Calculated properties

Crystal, Symmetry, Theory, Result
TlGd2CuS4, Cmcm, DFT-r2SCAN, mean Bader charge (Tl) 0.66 e; mean Bader charge (Gd) 1.91 e; mean Bader charge (Cu) 0.46 e; mean Bader charge (S) -1.24 e
C9H13Cl2CoNS2, P-1, r2SCAN+rVV10, mean Bader charge (N) -1.34 e; mean Bader charge (H) 0.08 e; mean Bader charge (Co) 1.16 e; mean Bader charge (C) 0.05 e; mean Bader charge (S) 0.01 e; mean Bader charge (Cl) -0.70 e
C₂MoU, #62, DFT-r2SCAN, mean Bader charge (U) 1.90 e; mean Bader charge (Mo) 1.23 e; mean Bader charge (C) -1.56 e
Ce₃Cs₄S₈Y, #166, r2SCAN+rVV10, mean Bader charge (Cs) 0.79 e; mean Bader charge (Ce) 1.89 e; mean Bader charge (Y) 2.05 e; mean Bader charge (S) -1.36 e
ScZnZr₂, #8, DFT-r2SCAN, mean Bader charge (Sc) 1.18 e; mean Bader charge (Zr) 0.11 e; mean Bader charge (Zn) -1.39 e
Bi₃GdO₁₆V₄, #21, DFT-r2SCAN, mean Bader charge (Gd) 2.26 e; mean Bader charge (Bi) 2.16 e; mean Bader charge (V) 2.26 e; mean Bader charge (O) -1.11 e
Li3BaMnN3, R-3, DFT-r2SCAN, mean Bader charge (Li) 0.87 e; mean Bader charge (Ba) 1.38 e; mean Bader charge (Mn) 1.17 e; mean Bader charge (N) -1.71 e
BaGa₂Mg₂Pd₂, #166, DFT-r2SCAN, mean Bader charge (Ba) 1.22 e; mean Bader charge (Mg) 1.54 e; mean Bader charge (Pd) -1.51 e; mean Bader charge (Ga) -0.63 e
STe₂Y₃, #12, r2SCAN+rVV10, mean Bader charge (Y) 1.63 e; mean Bader charge (Te) -1.49 e; mean Bader charge (S) -1.90 e
Ag₂AlMg₃, #227, DFT-r2SCAN, mean Bader charge (Mg) 1.41 e; mean Bader charge (Ag) -2.47 e; mean Bader charge (Al) 0.70 e
InS₅Y₇, #63, DFT-r2SCAN, mean Bader charge (Y) 1.58 e; mean Bader charge (In) -2.21 e; mean Bader charge (S) -1.73 e
Y4GaSbTe2, P2/m, r2SCAN+rVV10, mean Bader charge (Y) 1.68 e; mean Bader charge (Ga) -2.05 e; mean Bader charge (Sb) -1.82 e; mean Bader charge (Te) -1.43 e